Calculated properties

When YMg (100) (Pm-3m)/IrP3 (100) (Im-3) is calculated with r2SCAN+rVV10, the shortest interatomic distance across the interface is 2.55 angstrom and the interface dipole (ID) is -2.37 eV.